MgNiGe3As4 (No. 2) was studied in r²SCAN+rVV10, where its volume of the unit cell (72 atoms) equals 1510 Å³.